1. NiCO3 (R-3c): r2SCAN+U isochoric heat capacity (50 K) 6.0 J/(mol K), isochoric heat capacity (100 K) 27.0 J/(mol K), isochoric heat capacity (200 K) 58.0 J/(mol K), isochoric heat capacity (298 K) 75.0 J/(mol K), isochoric heat capacity (600 K) 102.0 J/(mol K), isochoric heat capacity (1000 K) 114.5 J/(mol K); vs experiment: heat capacity = 86.2 J/(mol K) (298.15 K)
2. Sr2PdGa10 (I4/mmm, No. 139): r2SCAN meta-GGA energy above hull 0.0 meV/atom, cohesive energy 3.26 eV/atom, states at Fermi level 0.28 per eV per atom, unenhanced Sommerfeld coefficient 8.5 mJ/(mol K²), density 6.26 g/cm³
3. calcium carbide-II (CaC2) (C2/c, No. 15): DFT (PBEsol) lowest optical phonon at the zone centre (negative if imaginary) 88.62 cm⁻¹, mean linear thermal expansion coefficient at 300 K 16.89 10⁻⁶/K, mean Grüneisen parameter at 300 K 1.259, heat capacity at constant pressure at 300 K 60.84 J/(mol K), entropy at 298.15 K 68.52 J/(mol K); vs experiment: CaC2 (I4/mmm): heat capacity = 62.72 J/(mol K) (single crystal, 298 K), standard entropy = 69.96 J/(mol K) (298 K); CaC2 (cubic, Fm-3m): linear thermal expansion coefficient = 10.1 10⁻⁶/K
4. Pd2Zn: r2SCAN meta-GGA volume change on forming from the elements -2.96 %, heat of formation -141.60 kJ/mol, energy above competing phases -25.32 kJ/mol, Young's modulus 145.400 GPa, bulk modulus 165.1 GPa, shear modulus 53.7 GPa
5. YNiIn (P-62m, No. 189): r2SCAN, harmonic vibrational entropy at 298 K by r2SCAN 117.0 J/(mol K), highest phonon at Γ without the LO shift by r2SCAN 197 cm⁻¹, most imaginary phonon (negative, or 0 if there is none) by r2SCAN 0 cm⁻¹, lowest optical phonon at Γ (negative if imaginary) by r2SCAN 84 cm⁻¹, mean phonon frequency by r2SCAN 127 cm⁻¹, zero-point energy by r2SCAN 23.6 meV per atom
6. YZr4N4 (I4/m, No. 87): r2SCAN meta-GGA energy above hull 37 meV/atom, cohesive energy 6.85 eV/atom, states at Fermi level 0.33 per eV per atom, unenhanced Sommerfeld coefficient 7.02 mJ/(mol K²), density 6.71 g/cm³
7. Ca3PtAu (P21/c, No. 14): r2SCAN meta-GGA energy above hull 36 meV/atom, cohesive energy 3.88 eV/atom, states at Fermi level 0.50 per eV per atom, unenhanced Sommerfeld coefficient 5.90 mJ/(mol K²), density 6.32 g/cm³, formation energy with spin-orbit coupling -0.785 eV/atom
8. Ta5P3 (Pnma, No. 62): r2SCAN meta-GGA energy above hull 32 meV/atom, cohesive energy 7.08 eV/atom, states at Fermi level 0.47 per eV per atom, unenhanced Sommerfeld coefficient 8.88 mJ/(mol K²), density 13.35 g/cm³, formation energy with spin-orbit coupling -0.841 eV/atom
9. YSc3Ga2 (Pmc21, No. 26): r2SCAN meta-GGA energy above hull 30 meV/atom, cohesive energy 4.18 eV/atom, states at Fermi level 0.61 per eV per atom, unenhanced Sommerfeld coefficient 8.58 mJ/(mol K²), density 4.42 g/cm³
10. TmAgSn (P63mc, No. 186): r2SCAN meta-GGA (remark: 4f levels left out) energy above hull 0.0 meV/atom, states at Fermi level 0.13 per eV per atom, unenhanced Sommerfeld coefficient 0.87 mJ/(mol K²), density 9.51 g/cm³, formation energy with spin-orbit coupling -0.620 eV/atom
11. Tm2Co3Ga9 (Cmcm, No. 63): r2SCAN meta-GGA energy above hull 0.0 meV/atom, states at Fermi level 0.34 per eV per atom, unenhanced Sommerfeld coefficient 11.2 mJ/(mol K²), density 8.97 g/cm³
12. Nb3Mn8Fe (P3m1, No. 156): r2SCAN meta-GGA cohesive energy 4.12 eV/atom, states at Fermi level 0.65 per eV per atom, unenhanced Sommerfeld coefficient 18.4 mJ/(mol K²), density 7.63 g/cm³
13. B2 CoGa (Pm-3m), at 3 GPa: DFT (PBEsol) mean linear thermal expansion coefficient at 300 K 10.81 10⁻⁶/K, mean Grüneisen parameter at 300 K 2.037, heat capacity at constant pressure at 300 K 47.70 J/(mol K), entropy at 298.15 K 56.78 J/(mol K)
14. a-Ni0.51Ta0.49: r2SCAN meta-GGA (remark: a learned potential made the glass) vibrational entropy at 300 K 4.22 k_B per atom, zero-point energy 29.8 meV/atom
15. KTlHgSnTe4 (I222): r2SCAN+rVV10 vibrational entropy (50 K) 104.0 J/(mol K), vibrational entropy (100 K) 208.8 J/(mol K), vibrational entropy (200 K) 336.0 J/(mol K), vibrational entropy (298 K) 412.8 J/(mol K), vibrational entropy (600 K) 551.2 J/(mol K), vibrational entropy (1000 K) 652.8 J/(mol K)
16. Hf2PdGe2 (P4/mbm, No. 127): PBEsol+DMFT electronic heat capacity coefficient γ 5.435 mJ/(mol K²)
17. LaBi2 (Cmcm, No. 63): r2SCAN+rVV10 energy above hull 11 meV/atom, cohesive energy 3.98 eV/atom, states at Fermi level 0.43 per eV per atom, unenhanced Sommerfeld coefficient 3.06 mJ/(mol K²), density 9.68 g/cm³, formation energy with spin-orbit coupling -0.883 eV/atom
18. MoFe2B4 (Immm, No. 71): r2SCAN meta-GGA vibrational entropy (50 K) 2.1 J/(mol K), vibrational entropy (100 K) 16.8 J/(mol K), vibrational entropy (200 K) 58.8 J/(mol K), vibrational entropy (298 K) 100.8 J/(mol K), vibrational entropy (600 K) 199.5 J/(mol K), vibrational entropy (1000 K) 282.8 J/(mol K)
19. Y2PdAg(110) (P4/mmm, No. 123), 9.9 Å thick film: PBEsol+DMFT electronic heat capacity coefficient γ 8.856 mJ/(mol K²)
20. CoMn8 (I4/mmm, No. 139), in the unit cell of CoNi8: PBEsol+DMFT electronic heat capacity coefficient γ 65.223 mJ/(mol K²)
21. La3Ag2Al (P4/mmm, No. 123): r2SCAN meta-GGA energy above hull 26 meV/atom, cohesive energy 3.83 eV/atom, states at Fermi level 0.86 per eV per atom, unenhanced Sommerfeld coefficient 12.18 mJ/(mol K²), density 6.58 g/cm³
22. Y2CSb (P63/mmc, No. 194): r2SCAN meta-GGA energy above hull 128 meV/atom, cohesive energy 5.41 eV/atom, states at Fermi level 0.28 per eV per atom, unenhanced Sommerfeld coefficient 2.64 mJ/(mol K²), density 5.84 g/cm³, formation energy with spin-orbit coupling -0.808 eV/atom
23. FeIr3 (P63/mmc, No. 194): r2SCAN meta-GGA energy above hull 40 meV/atom, cohesive energy 6.58 eV/atom, states at Fermi level 0.78 per eV per atom, unenhanced Sommerfeld coefficient 7.40 mJ/(mol K²), density 19.09 g/cm³, formation energy with spin-orbit coupling -0.079 eV/atom; vs experiment: FeIr3 (chengdeite, Pm-3m): density = 19.3 g/cm³ (X-ray density)
24. Sr2RuNiSi2 (P-4m2, No. 115): PBEsol+DMFT electronic heat capacity coefficient γ 7.380 mJ/(mol K²)